Computed values

formula	symmetry	system	theory	remark	result
trigonal I6 Li2 O18 Pt1	P3, No. 143	point defect Liᵢ	HSE06 hybrid DFT	further charges may be stable	charge-state transition level (0/+) referenced to the VBM 2.48 eV; charge-state transition level (0/+) under the CBM 1.06 eV
tetragonal O4 Pd2 Sc1	I4₁/a, No. 88	-	r2SCAN meta-GGA	-	volume 10.8 Å³ per atom
triclinic C₁₅H₆BrF₄N	P1̄, No. 2	-	r²SCAN+rVV10	-	valence-band hole effective mass at an angle of 18° to c 1.3 m_0; hole effective mass mh* at 22° from [010] 7.1 m_0; hole effective mass at 14° from the normal to the bc plane 42 m_0
tetragonal As1 Fr1 Na2 S4	I4̄2m, No. 121	-	DFT (PBEsol)	-	volume 28.4 Å³ per atom
tetragonal Ir1 Pd2 Ti3	P4/mmm, No. 123	-	r2SCAN meta-GGA	-	volume 15.3 Å³ per atom
rhombohedral B2 O6 Pr1 Sc1	R3̄, No. 148	-	r2SCAN meta-GGA	-	electron band mass 1.60 m_0
cubic H6 Ir1 Na1 Rb2	Fm3̄m, No. 225	-	r2SCAN meta-GGA	-	atomization energy per atom with SOC 2.72 eV per atom
Li2CaUF8	I-4	-	r²SCAN+U	-	E_hull 4 meV/atom; D_calc 4.93 g/cm3